{"formula": "Mg₃Ir intermetallic", "sg": "P6₃cm", "xc": "r2SCAN", "median phonon energy weighted by contribution to the resistivity at 77 K [meV]": 9.7}
{"formula": "ScZrNi2Al4", "sg": "Amm2", "xc": "r2SCAN", "median phonon energy weighted by contribution to the resistivity at 77 K [meV]": 18}
{"formula": "erbium cadmium germanide (Er₂CdGe₂)", "sg": "P4/mbm", "xc": "r2SCAN", "median phonon energy weighted by contribution to the resistivity at 77 K [meV]": 12}
{"formula": "C15 LaMg2", "sg": "Fd-3m", "xc": "r2SCAN", "median phonon energy weighted by contribution to the resistivity at 77 K [meV]": 7.2}
{"formula": "hafnium sulfide (Hf₂S)", "sg": "P3̄m1", "xc": "r2SCAN", "median phonon energy weighted by contribution to the resistivity at 77 K [meV]": 14}
{"formula": "Ca2MgPt2", "sg": "Immm", "xc": "r2SCAN", "median phonon energy weighted by contribution to the resistivity at 77 K [meV]": 9.9}
{"formula": "Zr₃RhIrIn₃ intermetallic", "sg": "P6̄", "xc": "r2SCAN", "median phonon energy weighted by contribution to the resistivity at 77 K [meV]": 12}
{"formula": "ThPt", "sg": "Cmcm", "xc": "PBEsol + spin-orbit coupling", "median phonon energy weighted by contribution to the resistivity at 77 K [meV]": 8.4}
{"formula": "AuCu3-type TmTl₃", "xc": "r2SCAN", "median phonon energy weighted by contribution to the resistivity at 77 K [meV]": 6.5}
{"formula": "ZnTi4N3", "sg": "P63/mmc", "xc": "r2SCAN", "median phonon energy weighted by contribution to the resistivity at 77 K [meV]": 8.3}
{"formula": "zirconium indium nitride (Zr₃InN)", "sg": "Cmcm", "xc": "r2SCAN", "median phonon energy weighted by contribution to the resistivity at 77 K [meV]": 16}
{"formula": "ruthenium aluminum boride (Ru₃Al₂B₂)", "sg": "Cmmm", "xc": "r2SCAN", "median phonon energy weighted by contribution to the resistivity at 77 K [meV]": 13}